First-principles data

crystal	symmetry	system	theory	remark	result
BaBi2Ni2	C2/m	-	DFT (r2SCAN)	-	zz component of the Ba electric-field-gradient tensor in its principal axis system -6.96 ×10²¹ V/m²; asymmetry parameter of the electric field gradient at Ba 0.31; abs(CQ) for Ba 39.7 MHz; position of the highest-frequency peak in the barium NQR spectrum 20.2 MHz; zz component of the Ni electric-field-gradient tensor in its principal axis system -1.60 ×10²¹ V/m²; asymmetry parameter of the electric field gradient at Ni 0.97
N2PS3Sc6	C2/m	-	DFT (r2SCAN)	metallic, and in good metals electrons carry most of the heat	B/G 1.38; vl 8.05 km s⁻¹; shear wave velocity 4.89 km s⁻¹; mean acoustic wave velocity 5.40 km s⁻¹; Debye temperature TD 642 K; κph,min 1.6 W/(m K)
CaBe2Ge2-type As2Pt2Sr	-	-	DFT (r2SCAN)	-	zz component of the Sr electric-field-gradient tensor in its principal axis system -0.59 ×10²¹ V/m²; asymmetry parameter of the electric field gradient at Sr 0.00; abs(CQ) for Sr 4.37 MHz; position of the highest-frequency peak in the strontium NQR spectrum 0.728 MHz
CdInSbTe	R3m	-	hybrid DFT (HSE06)	-	calculated smallest direct gap 0.70 eV; bandgap calculated with spin–orbit coupling (SOC) 0.45 eV
As2CCo6	P-31m	at 10 GPa	DFT-PBEsol	-	cell parameter a 4.444 Å; c-axis length 5.701 Å; density 8.779 g cm⁻³; average nearest-neighbor distance ⟨dNN⟩ 1.950 Å; mean first-shell distance ⟨R⟩ for the Co site 1.841 Å
Ca3Sb4Sr2	P21/c	-	r²SCAN+rVV10	-	root-mean-square displacement of antimony atoms along a at 298 K 0.114 Å; rms displacement of Sb along the b axis at 298 K 0.104 Å; √⟨u_c²⟩ of Sb at 298 K 0.104 Å
RbBiHgTe3	Cmcm	-	r²SCAN+rVV10	-	energy above the convex hull 0.0 meV atom⁻¹; cohesive energy per atom 2.49 eV atom⁻¹; density 6.88 g cm⁻³; formation energy with SOC -0.514 eV atom⁻¹
Au2CoCu2In2Ni	Pmmm	2 + 2 superlattice	hybrid DFT (HSE06)	not the ground state	net magnetic moment μ 0.25 μB/atom